DFT results

Formula  Symmetry  Method  Result
In$_{2}$CaTe$_{4}$  I$\bar{4}$, tetragonal  r²SCAN+rVV10 shifted to the HSE06 gap  calculated energy difference ΔE (absorption onset minus band gap) 0.19 eV; photon energy at which the direct absorption coefficient reaches 10 μm⁻¹ 2.88 eV; absorption coefficient at 589 nm from direct transitions 0.00 per μm; ideal solar conversion efficiency of a 0.5 micron thick PV cell without phonon-assisted absorption 12.5 %
Cr$_{2}$MgAgO$_{8}$  C2/m, monoclinic  r²SCAN shifted to the HSE06 gap  calculated energy difference ΔE (absorption onset minus band gap) 0.05 eV; photon energy at which the direct absorption coefficient reaches 10 μm⁻¹ 1.97 eV; ideal solar conversion efficiency of a 0.5 micron thick PV cell without phonon-assisted absorption 20.4 %
BiAg$_{2}$Rb$_{4}$As  Amm2, orthorhombic  r²SCAN+rVV10 shifted to the HSE06 gap  calculated energy difference ΔE (absorption onset minus band gap) 0.54 eV; photon energy at which the direct absorption coefficient reaches 10 μm⁻¹ 2.29 eV; absorption coefficient at 589 nm from direct transitions 1.2 per μm; ideal solar conversion efficiency of a 0.5 micron thick PV cell without phonon-assisted absorption 17.4 %
Sc2VMoO6  R3  r²SCAN+U shifted to the HSE06 gap  calculated energy difference ΔE (absorption onset minus band gap) 0.01 eV; photon energy at which the direct absorption coefficient reaches 10 μm⁻¹ 3.14 eV; absorption coefficient at 589 nm from direct transitions 0.00 per μm; ideal solar conversion efficiency of a 0.5 micron thick PV cell without phonon-assisted absorption 5.2 %